First-principles data

Formula & Symmetry & Method & Remark & Result \\
\hline
Hf$_{4}$TiAl$_{3}$ & Fmmm, #69 & r²SCAN & - & volume of the conventional unit cell 603.5 Å³; number of atoms in the cell 32 \\
TaP & Cmcm & r²SCAN & - & conventional cell volume 124.1 Å³; number of atoms in the cell 8 \\
Ba$_{3}$IrO$_{7}$ & P4/mbm, #127 & PBEsol & - & conventional cell volume 337.2 Å³; number of atoms in the cell 22 \\
Ta5NbSb2 & P-4m2 & r²SCAN & - & unit cell volume (8 atoms) 146.5 Å³; volume per atom 18.31 Å³ \\
ZrPdSn & Pnma & MACE-MPA-0 (machine-learned potential) & doubtful: it relaxed to a cell whose proportions differ from the given one's by over 8% & unit cell volume 230.4 Å³; number of atoms in the cell 12 \\
sodium tetrathiotantalate & I$\bar{4}$2m, #121 & AM05 & - & cell volume (Z = 2) 457.8 Å³; volume per atom 28.61 Å³ \\
LuGe3 & Cmcm & r2SCAN+rVV10 & - & cell volume V 309.3 Å³; number of formula units Z 4 \\
SrMg$_{3}$Br$_{8}$ & R$\bar{3}$m, #166 & r2SCAN+rVV10 & - & unit cell volume (hexagonal axes, Z = 3) 1051 Å³ \\
Ti$_{3}$NbIn$_{2}$N$_{2}$ & P3m1, #156 & LDA & - & unit cell volume 111.6 Å³; number of formula units Z 1 \\
CoGa$_{2}$Se$_{4}$ & I$\bar{4}$, #82 & r²SCAN & - & volume of the unit cell (14 atoms) 334.7 Å³ \\
KBF$_{2}$(OH)$_{2}$ & P2$_{1}$2$_{1}$2$_{1}$, #19 & r2SCAN+rVV10 & - & volume of the conventional unit cell (32 atoms) 352.0 Å³; volume per atom 11.00 Å³ \\
La6Gd2O11 & P-3m1 & r²SCAN & - & volume of the conventional unit cell (Z = 1) 327.0 Å³ \\